r2SCAN+rVV10 run on Tl2SeBr6 (I4/m) finished: elastic stiffness C11 = 39.0 GPa, elastic stiffness C12 = 9.3 GPa, elastic stiffness C13 = 18.8 GPa, elastic stiffness C33 = 29.1 GPa, elastic stiffness C44 = 6.8 GPa, elastic stiffness C66 = 4.2 GPa
r2SCAN+U run on lithium iron fluoride LiFeF4 (C2/c) finished: elastic stiffness C46 = 0.3 GPa
r2SCAN run on Ca5Pt2In (I4/mcm) finished: elastic stiffness C11 = 64.5 GPa, elastic stiffness C12 = 39.7 GPa, elastic stiffness C13 = 28.1 GPa, elastic stiffness C33 = 59.4 GPa, elastic stiffness C44 = 25.5 GPa, elastic stiffness C66 = 31.6 GPa
r2SCAN run on Y2SiO4(CO3) (P-1) finished: elastic stiffness C11 = 261 GPa, elastic stiffness C12 = 67.2 GPa, elastic stiffness C13 = 86.8 GPa, elastic stiffness C22 = 255 GPa, elastic stiffness C23 = 89.0 GPa, elastic stiffness C33 = 242 GPa
r2SCAN run on lanthanum manganese iron germanide LaMnFeGe2 (I-4m2) finished: elastic stiffness C11 = 155 GPa, elastic stiffness C12 = 39.5 GPa, elastic stiffness C13 = 60.4 GPa, elastic stiffness C33 = 143 GPa, elastic stiffness C44 = 72.7 GPa, elastic stiffness C66 = 59.1 GPa
r2SCAN run on zirconium nickel silicide Zr2Ni3Si4 (Cmce) finished: elastic stiffness C11 = 302 GPa, elastic stiffness C12 = 107 GPa, elastic stiffness C13 = 120 GPa, elastic stiffness C22 = 339 GPa, elastic stiffness C23 = 106 GPa, elastic stiffness C33 = 356 GPa
r2SCAN+rVV10 run on Ag2BeSnSe4 (I-42m) finished: elastic stiffness C11 = 69.4 GPa, elastic stiffness C12 = 53.4 GPa, elastic stiffness C13 = 50.6 GPa, elastic stiffness C33 = 89.2 GPa, elastic stiffness C44 = 19.2 GPa, elastic stiffness C66 = 31.8 GPa
r2SCAN+rVV10 run on yttrium magnesium aluminum selenide YMgAlSe4 (Imma) finished: elastic stiffness C11 = 114 GPa, elastic stiffness C12 = 37.4 GPa, elastic stiffness C13 = 49.3 GPa, elastic stiffness C22 = 112 GPa, elastic stiffness C23 = 53.9 GPa, elastic stiffness C33 = 93.9 GPa
r2SCAN run on intermetallic MgAu5 (C2/m) finished: elastic stiffness C11 = 159 GPa, elastic stiffness C12 = 125 GPa, elastic stiffness C13 = 117 GPa, elastic stiffness C22 = 155 GPa, elastic stiffness C23 = 129 GPa, elastic stiffness C33 = 164 GPa
r2SCAN+rVV10 run on Sb8Se9S3 (P-1) finished: elastic stiffness C24 = 0.2 GPa, elastic stiffness C25 = -0.2 GPa, elastic stiffness C26 = 0.0 GPa, elastic stiffness C34 = 0.0 GPa, elastic stiffness C35 = 0.0 GPa, elastic stiffness C36 = 0.1 GPa
r2SCAN run on molybdenum manganese gallium nitride Mo2MnGaN (P4/mmm) finished: elastic stiffness C11 = 447 GPa, elastic stiffness C12 = 73.7 GPa, elastic stiffness C13 = 133 GPa, elastic stiffness C33 = 307 GPa, elastic stiffness C44 = 85.1 GPa, elastic stiffness C66 = 63.6 GPa
r2SCAN+U and HSE06 run on La3VO6 (Cmc21) finished: elastic stiffness C44 = 40.5 GPa, elastic stiffness C55 = 37.3 GPa, elastic stiffness C66 = 34.8 GPa
r2SCAN+rVV10 run on C23H30O9 (P1) finished: elastic stiffness C11 = 22.3 GPa, elastic stiffness C12 = 8.1 GPa, elastic stiffness C13 = 6.0 GPa, elastic stiffness C22 = 15.7 GPa, elastic stiffness C23 = 7.2 GPa, elastic stiffness C33 = 15.1 GPa
r2SCAN+rVV10 run on C8H8BrNO2 (P21) finished: elastic stiffness C11 = 15.3 GPa, elastic stiffness C12 = 7.4 GPa, elastic stiffness C13 = 6.6 GPa, elastic stiffness C22 = 26.3 GPa, elastic stiffness C23 = 11.9 GPa, elastic stiffness C33 = 26.1 GPa
r2SCAN run on lanthanum molybdenum nitride La2MoN4 (P21/c) finished: elastic stiffness C11 = 191 GPa, elastic stiffness C12 = 76.4 GPa, elastic stiffness C13 = 88.0 GPa, elastic stiffness C22 = 237 GPa, elastic stiffness C23 = 77.7 GPa, elastic stiffness C33 = 192 GPa
r2SCAN run on YCoRuSi2 (I-4m2) finished: elastic stiffness C11 = 291 GPa, elastic stiffness C12 = 115 GPa, elastic stiffness C13 = 93.6 GPa, elastic stiffness C33 = 251 GPa, elastic stiffness C44 = 100 GPa, elastic stiffness C66 = 128 GPa
r2SCAN+rVV10 run on C14H16CdN2O6S (C2/c) finished: elastic stiffness C44 = 4.5 GPa, elastic stiffness C55 = 5.4 GPa, elastic stiffness C66 = 11.6 GPa, elastic stiffness C15 = -3.2 GPa, elastic stiffness C25 = -2.1 GPa, elastic stiffness C35 = -7.8 GPa
r2SCAN run on intermetallic Ba2PdSn2 (C2/m) finished: elastic stiffness C46 = -1.3 GPa
r2SCAN run on intermetallic RhAl2 (Fd-3m) finished: elastic stiffness C11 = 246 GPa, elastic stiffness C12 = 89.4 GPa, elastic stiffness C44 = 59.6 GPa
r2SCAN run on Zr4Ru5Ga (P4/mmm) finished: elastic stiffness C11 = 356 GPa, elastic stiffness C12 = 111 GPa, elastic stiffness C13 = 112 GPa, elastic stiffness C33 = 379 GPa, elastic stiffness C44 = 68.8 GPa, elastic stiffness C66 = 81.7 GPa
r2SCAN+rVV10 run on C6H14N4 (C2/c) finished: elastic stiffness C44 = 4.7 GPa, elastic stiffness C55 = 4.5 GPa, elastic stiffness C66 = 5.4 GPa, elastic stiffness C15 = -2.4 GPa, elastic stiffness C25 = -1.5 GPa, elastic stiffness C35 = -1.3 GPa
r2SCAN+rVV10 run on C12H18N4O6U (P-1) finished: elastic stiffness C45 = 0.5 GPa, elastic stiffness C46 = 1.0 GPa, elastic stiffness C56 = 1.1 GPa
r2SCAN+rVV10 run on Ta2RhSe6 (C2/m) finished: elastic stiffness C44 = 32.4 GPa, elastic stiffness C55 = 30.7 GPa, elastic stiffness C66 = 23.2 GPa, elastic stiffness C15 = 9.8 GPa, elastic stiffness C25 = 7.0 GPa, elastic stiffness C35 = 24.0 GPa
r2SCAN run on YTaNbIr2 (I-4m2) finished: elastic stiffness C11 = 265 GPa, elastic stiffness C12 = 136 GPa, elastic stiffness C13 = 136 GPa, elastic stiffness C33 = 250 GPa, elastic stiffness C44 = 55.8 GPa, elastic stiffness C66 = 69.0 GPa